DFT results

Formula & Space group & System & Theory & Remark & Result & observed \\
\hline
mohite (dicopper tin trisulfide) & - & - & HSE & - & calculated minimum direct band gap 0.59 eV & - \\
SSeTeZn₃ & No. 156 & - & MACE-MPA-0 (machine-learned potential) & - & isotropic shear modulus μ (Hill approximation) 22.49 GPa; Young's modulus (Voigt–Reuss–Hill average) 58.85 GPa; elastic modulus C11 85.44 GPa; elastic modulus C12 34.59 GPa; elastic modulus C13 29.75 GPa; elastic modulus C33 102.5 GPa & - \\
D022 vanadium trialuminide & - & uniaxially strained by -2.4% along [110], zero transverse strain & MACE-MPA-0 (machine-learned potential) & - & lowest optical-branch frequency at the BZ center (negative for an imaginary mode) 207.1 1/cm & - \\
AuRu & No. 187 & - & PBE+SOC & - & electronic density of states near the Fermi level (within about 0.2 eV) 1.528 states/eV per atom; average electron speed at the Fermi level 3.155 10⁵ m/s & - \\
TiO2 & P42/nmc & - & PBE+U & doubtful & mh* (harmonic average over directions) 1.381 m_0 & TiO2 (anatase, I41/amd): hole mass = 0.8 m_e \\
FeMo2O7 & P-1 & - & r²SCAN+U & - & maximum local magnetic moment 3.48 μB; μ_0M_s 0.24 T; energy change from FM to the most stable non-FM ordering 2 meV per magnetic atom & - \\
BiBr₃Xe & No. 214 & - & r²SCAN+rVV10 & - & net magnetic moment μ 0.00 μ_B/atom & - \\
PbFCl-type lead fluoroiodide & - & - & HSE06+D3 & - & net magnetic moment μ 0.00 μ_B/atom & - \\
FeGeO₅Ti & No. 9 & - & r²SCAN+U & - & calculated band gap 2.16 eV & - \\
AlC₂Zr & No. 166 & - & GGA-PBEsol & - & Debye temperature ΘD from the average sound velocity 598.5 K & - \\
EuN₄Nb₂Ti & No. 164 & - & PBEsol, at 300 K with vibrations & - & PBEsol volume at 300 K including vibrational effects 11.15 Å3/atom & - \\
Ni3Si & Pm-3m & at 1.5 GPa & GGA-PBEsol & doubtful & electron-phonon interaction constant lambda 0.108; electron mean free path λ (300 K) 11.02 nm & - \\
RbBiO2 & C2/c & no spin & r²SCAN & - & D_calc 6.34 g/cc; E_coh 3.64 eV/atom & - \\
PtSiTi & No. 62 & - & PET-OMAD-S (machine-learned potential) & - & cell volume per atom 14.5 Å3/atom & - \\
ThUAs2 & P4/mmm & - & r²SCAN & - & net magnetic moment μ 0.00 μ_B/atom & - \\
Hf₂I₃P₃ & No. 6 & 2D sheet, 1-layer-thick film & PBE+D3(BJ) & - & energy of cleavage 0.55 J m-2 & - \\
4H-zinc sulfide & - & (0001)-plane biaxial strain: +1.6% & GGA-PBE & - & static dielectric constant κ 9.7 & unstrained ZnS (phase not stated): static permittivity = 8.3 (bulk value) \\
Mn7WO12 & Im-3 & - & r²SCAN & - & net magnetic moment μ 1.55 μ_B/atom & - \\
boron nitride (BN) & No. 42 & (010)-plane biaxial strain: +0.5% & rev-vdW-DF2 & - & calculated band gap 3.35 eV & unstrained BN (phase not stated): band gap = 6.4 eV (300 K, indirect) \\
AgEuMg & No. 62 & - & GGA-PBE & - & net magnetic moment μ 0.00 μ_B/atom & - \\
AgLiScSi₂ & No. 119 & - & r²SCAN & - & E_form -0.41 eV/atom & - \\
Al₂AsP & No. 115 & periodic 4/4 multilayer & PET-OMAD-S (machine-learned potential) & - & Tr(κL)/3 at 300 K 33.55 W m-1 K-1; lattice thermal conductivity κ⊥ (normal to c) at 300 K 38.89 W m-1 K-1; c-axis lattice thermal conductivity at 300 K 22.89 W m-1 K-1; directionally averaged lattice thermal conductivity at 300 K without isotope scattering 33.55 W m-1 K-1 & - \\
Ga₂LaPd₃ & No. 191 & - & r²SCAN & - & D_calc 9.04 g/cc; E_coh 4.49 eV/atom; density of states at the Fermi energy 0.46 per eV per atom & - \\
hafnium oxysulfide (HfOS) & No. 156 & - & HSE & - & calculated minimum direct band gap 3.64 eV & - \\